Compound, Space group, System, Theory, Remark, Result
rhombohedral LiScS2, R-3m, hole-type charge carriers, HSE06 + spin-orbit coupling, -, thermopower at 300 K for a doping level of 1e+18 cm⁻³ 555 μV K⁻¹; thermopower at 300 K for a doping level of 1e+19 cm⁻³ 363 μV K⁻¹; thermopower at 300 K for a doping level of 1e+20 cm⁻³ 199 μV K⁻¹; thermopower at 300 K for a doping level of 1e+21 cm⁻³ 72 μV K⁻¹
rhombohedral ordered Mg0.5Cd0.5S, R3m, hole-type charge carriers, HSE06 + spin-orbit coupling, -, thermopower at 300 K for a doping level of 1e+18 cm⁻³ 578 μV K⁻¹; thermopower at 300 K for a doping level of 1e+19 cm⁻³ 383 μV K⁻¹; thermopower at 300 K for a doping level of 1e+20 cm⁻³ 204 μV K⁻¹; thermopower at 300 K for a doping level of 1e+21 cm⁻³ 62 μV K⁻¹
orthorhombic RuAsP, Pmn2_1, n-type carriers, HSE06 + spin-orbit coupling, -, thermopower at 300 K for a doping level of 1e+18 cm⁻³ -505 μV K⁻¹; thermopower at 300 K for a doping level of 1e+19 cm⁻³ -310 μV K⁻¹; thermopower at 300 K for a doping level of 1e+20 cm⁻³ -137 μV K⁻¹; thermopower at 300 K for a doping level of 1e+21 cm⁻³ -34 μV K⁻¹
orthorhombic Sn(AsO4)F, Pnma, hole-type charge carriers, r2SCAN + spin-orbit coupling, -, thermopower at 300 K for a doping level of 1e+18 cm⁻³ 695 μV K⁻¹; thermopower at 300 K for a doping level of 1e+19 cm⁻³ 497 μV K⁻¹; thermopower at 300 K for a doping level of 1e+20 cm⁻³ 305 μV K⁻¹; thermopower at 300 K for a doping level of 1e+21 cm⁻³ 139 μV K⁻¹
monoclinic AuTeI, P2_1/c, n-type carriers, HSE06 + spin-orbit coupling, -, thermopower at 300 K for a doping level of 1e+18 cm⁻³ -614 μV K⁻¹; thermopower at 300 K for a doping level of 1e+19 cm⁻³ -417 μV K⁻¹; thermopower at 300 K for a doping level of 1e+20 cm⁻³ -231 μV K⁻¹; thermopower at 300 K for a doping level of 1e+21 cm⁻³ -72 μV K⁻¹
tetragonal ordered CaSe0.5S0.5, P4/nmm, n-type carriers, r2SCAN + spin-orbit coupling, -, thermopower at 300 K for a doping level of 1e+18 cm⁻³ -500 μV K⁻¹; thermopower at 300 K for a doping level of 1e+19 cm⁻³ -304 μV K⁻¹; thermopower at 300 K for a doping level of 1e+20 cm⁻³ -128 μV K⁻¹; thermopower at 300 K for a doping level of 1e+21 cm⁻³ -33 μV K⁻¹
Sn3As2Te2S4, R-3m, electrons, r2SCAN + spin-orbit coupling, "The undoped crystal's own electrons and holes change the coefficient by 10 μV/K or more up to 10¹⁸ per cm³ at 300 K, up to 10¹⁹ at 600 K and up to 10²⁰ at 900 K, and the second set's often at heavier doping and lower temperature too. Those values, of which some even have their sign reversed, hang on the gap, and on giving electrons and holes the same relaxation time. r2SCAN usually makes a gap too narrow. HSE06 gives these bands a gap of 0.18 eV", thermopower at 300 K for a doping level of 1e+19 cm⁻³ -151 μV K⁻¹; thermopower at 300 K for a doping level of 1e+20 cm⁻³ -66 μV K⁻¹; thermopower at 300 K for a doping level of 1e+21 cm⁻³ -42 μV K⁻¹
orthorhombic MgSi2B12, Pnma, n-type carriers, HSE06 + spin-orbit coupling, -, thermopower at 300 K for a doping level of 1e+18 cm⁻³ -512 μV K⁻¹; thermopower at 300 K for a doping level of 1e+19 cm⁻³ -316 μV K⁻¹; thermopower at 300 K for a doping level of 1e+20 cm⁻³ -139 μV K⁻¹; thermopower at 300 K for a doping level of 1e+21 cm⁻³ -36 μV K⁻¹
scheelite-type silver metaperiodate, -, n-type carriers, HSE06 + spin-orbit coupling, -, thermopower at 300 K for a doping level of 1e+18 cm⁻³ -372 μV K⁻¹; thermopower at 300 K for a doping level of 1e+19 cm⁻³ -184 μV K⁻¹; thermopower at 300 K for a doping level of 1e+20 cm⁻³ -54 μV K⁻¹
trigonal YCuSeS, P3m1, hole-type charge carriers, r2SCAN + spin-orbit coupling, -, thermopower at 300 K for a doping level of 1e+18 cm⁻³ 498 μV K⁻¹; thermopower at 300 K for a doping level of 1e+19 cm⁻³ 306 μV K⁻¹; thermopower at 300 K for a doping level of 1e+20 cm⁻³ 143 μV K⁻¹; thermopower at 300 K for a doping level of 1e+21 cm⁻³ 58 μV K⁻¹
zinc-blende indium(III) phosphide, -, hole-type charge carriers, r2SCAN + spin-orbit coupling, -, thermopower at 300 K for a doping level of 1e+18 cm⁻³ 514 μV K⁻¹; thermopower at 300 K for a doping level of 1e+19 cm⁻³ 320 μV K⁻¹; thermopower at 300 K for a doping level of 1e+20 cm⁻³ 155 μV K⁻¹; thermopower at 300 K for a doping level of 1e+21 cm⁻³ 46 μV K⁻¹
C16H16CdO10S, C2, electrons, r2SCAN + spin-orbit coupling, "The electrons are so heavy that they may hop rather than move in bands, which the calculation assumes", thermopower at 300 K for a doping level of 1e+18 cm⁻³ -730 μV K⁻¹; thermopower at 300 K for a doping level of 1e+19 cm⁻³ -532 μV K⁻¹; thermopower at 300 K for a doping level of 1e+20 cm⁻³ -332 μV K⁻¹; thermopower at 300 K for a doping level of 1e+21 cm⁻³ -121 μV K⁻¹